Calculated properties

* Ag2GeO4Sr [I222]: r2SCAN distance to the convex hull 81 meV per atom, crystal binding energy relative to isolated atoms 4.40 eV per atom, mass density 6.22 g/cm^3
* BaNO2Ta [P4/mmm]: r2SCAN + spin-orbit coupling valence-band spin-splitting energy 0.00 meV, k-linear spin-splitting coefficient of the valence band 0.00 eV Å, conduction-band spin-orbit splitting ΔSO 0.38 eV, spin-orbit-induced spin splitting in the conduction band 0.00 meV, k-linear conduction-band spin-splitting coefficient 0.00 eV Å
* Mg5Se4Te [P3m1]: r2SCAN+rVV10 shifted to the HSE06 gap calculated optical absorption onset relative to Eg 1.03 eV, threshold energy for direct absorption of 10 per micrometer 4.55 eV, direct contribution to the absorption coefficient at 589 nm 0.00 per μm, ideal solar cell efficiency η (thickness L = 0.5 μm, direct absorption) 2.6 %
* AlLiSe2 [Pna21]: r2SCAN axial strain εa (%) at a volume strain of 1% 0.29, per cent change in b-axis length for a unit-cell volume change of 1 per cent 0.40, percentage lattice strain Δc/c at 1% volume dilatation 0.31